| crystal | symmetry | case | observed | functional | result |
|---|---|---|---|---|---|
| AgNiSbS3 | P212121 | V_Sb defect | - | r²SCAN with HSE06 band edges | ZPL position for hole capture by a center of charge -2 1.47 eV; relaxation energy E_rel (hole capture, initial charge -2) 0.43 eV; average phonon energy for hole capture in charge state -2 18 meV; lower bound on the Huang–Rhys factor S for hole capture in charge state -2 24.4; classical activation barrier to radiationless hole capture at a centre of charge -2 0.62 eV; PL band maximum ħω_max for radiative capture of a VBM hole in charge state -2 1.04 eV |
| K2Cr2HAsO10 | P3221 | - | - | DFT-r2SCAN | ΔE(VB1–VB2) 0.00 eV |
| HfTi3Ni2 | Cmcm | - | - | DFT-r2SCAN | average volume per atom 15.5 Å^3/atom |
| Tl2HfBr4F2 | C2/m | - | - | r²SCAN+rVV10 | average volume per atom 26.5 Å^3/atom |
| Ti2Mn2CoRhSi2 | P-4m2 | - | - | DFT-r2SCAN | magnetic moment 0.00 μ_B/atom |
| NiRh2Te4 | Fd-3m | - | - | DFT-r2SCAN | minimum Ni–Te interatomic distance 2.45 Å; minimum Rh–Te interatomic distance 2.65 Å |
| hexagonal MnNiGa | P63/mmc | - | - | PBEsol+DMFT at 600 K with a fixed double counting, paramagnetic | calculated paramagnetic-phase band gap from dynamical mean-field theory 0.0 eV; max. local √⟨m_z²⟩ (DMFT) 3.58 Bohr magnetons; DMFT persistent local moment 3.39 Bohr magnetons |
| Ca2YIrO6 | P21/c | (001) surface, ending in 2 O over YIr | - | DFT-r2SCAN | WF 4.02 eV |
| In2Ti2O7 | C2/m | (111) surface | - | DFT-r2SCAN | E_surf 1.09 J/m^2 |
| TiNbGe4 | F222 | - | - | DFT-r2SCAN | B0 136 GPa |
| ZnC4O4·2H2O | C2/c | - | - | DFT-r2SCAN | zinc electric field gradient (Vzz) 3.62 ×10²¹ V/m²; η of the EFG at Zn 0.87; magnitude of e²qQ/h at the Zn site 10.7 MHz; highest NQR transition frequency for Zn 2.89 MHz |
| CsGe3TaO9 | P-6c2 | - | - | DFT-r2SCAN | average volume per atom 16.2 Å^3/atom |
| RhAs2 | P21/c | - | - | HSE06+SOC | Seebeck coefficient at zero doping and T = 600 K 194 μV K⁻¹; Seebeck coefficient at zero doping and T = 900 K 141 μV K⁻¹ |
| C12H20CuN12Na2O18 | P-1 | - | - | r²SCAN+rVV10 | mean Cu spin moment together with the spin it induces in its surroundings 1 Bohr magnetons |
| Sc4TiN5(101) surface | I4/mmm | N termination above Ti | - | DFT-r2SCAN | WF 4.42 eV |
| Al5PAsSb3 | Imm2 | (010) surface, 8.4 Å film | - | DFT-HSE06 | calculated energy gap 1.21 eV |
| Zr6RhIn2 | P-62m | - | - | DFT-r2SCAN | elastic constant C11 171 GPa; elastic constant C12 83.6 GPa; elastic constant C13 74.3 GPa; elastic constant C33 166 GPa; elastic constant C44 57.2 GPa |
| RuNi | P-3m1 | - | - | DFT-r2SCAN | near-Fermi-level density of states (DOS, window half-width ≈ 0.2 eV) 1.330 states/eV per atom; average electron speed at the Fermi level 2.910 10⁵ m/s; polarization-averaged intraband plasma energy 6.005 eV; bare in-plane plasma frequency ωp,ab 5.931 eV; intraband plasma frequency ωp (E ∥ c) 6.151 eV; orientationally averaged ρλ figure of merit 5.662 10⁻¹⁶ Ω m² |
| HfCrCo | Imma | - | - | DFT-r2SCAN | lightness in the CIE L*a*b* color space 80; colour parameter a* -1; b* value 0.00; C* value in CIELAB color space 1 |
| hcp Gd | P63/mmc | - | ordered moment = 6.44 μB (single crystal, for Gd, local 4f moment by spin density integration, below saturation at unstated measurement temperature, excludes conduction electron polarization, polarized neutron diffraction) | optB88-vdW | Gd spin moment 7.22 Bohr magnetons |
| cubic SiC2N4(100) with a hexagonal WN(10-10) overlayer | - | - | - | r²SCAN+rVV10 | shortest interatomic distance across the interface 1.77 Å; interfacial dipole -1.80 eV |
| Cr(HSeO3)(SeO3)·2H2O | Pc | - | - | r²SCAN+U+rVV10 | E_form -1.22 eV per atom |
| Y4CSb2 | I4/mmm | - | - | r²SCAN+rVV10 | minimum Y–C interatomic distance 2.38 Å; minimum Y–Sb interatomic distance 3.12 Å |
| Ba3SrPt2O9 | P-3m1 | - | - | DFT-r2SCAN | strontium electric field gradient (Vzz) -2.71 ×10²¹ V/m²; η of the EFG at Sr 0.00; magnitude of e²qQ/h at the Sr site 20.0 MHz; highest NQR transition frequency for Sr 3.33 MHz |